{"compound": "K3LiS2", "space_group": "P-4m2, No. 115", "method": "PBEsol", "unit-cell volume (6 atoms) [Å³]": 173.1}
{"compound": "Pt2S6SeSn2Te", "space_group": "P1, No. 1", "method": "r²SCAN+D3(BJ)", "unit-cell volume [Å³]": 266.0, "number of atoms in the cell": 12, "volume per atom [Å³]": 22.17}
{"compound": "MgO2V", "space_group": "R-3m, No. 166", "method": "PBE", "unit-cell volume (hexagonal axes) [Å³]": 120.7, "number of atoms in the cell": 12, "volume per atom [Å³]": 10.06}
{"compound": "CoNiPt2", "space_group": "Pmmm, No. 47", "method": "EAM (force field)", "unit-cell volume (Z = 1) [Å³]": 51.01}
{"compound": "CuF6LiSr", "space_group": "P312, No. 149", "method": "HSE06", "unit-cell volume (9 atoms) [Å³]": 119.5}
{"compound": "fcc Ca", "method": "MEAM (force field)", "unit-cell volume [Å³]": 173.8, "number of atoms in the cell": 4, "volume per atom [Å³]": 43.45}
{"compound": "O6Pb2SnZr", "space_group": "Fm-3m, No. 225", "method": "MACE-MPA-0 (machine-learned potential)", "unit-cell volume (40 atoms) [Å³]": 576.9}
{"compound": "PdPtSe3Te3Ti", "space_group": "R3, No. 146", "method": "r²SCAN+rVV10", "unit-cell volume (hexagonal axes, Z = 3) [Å³]": 667.3}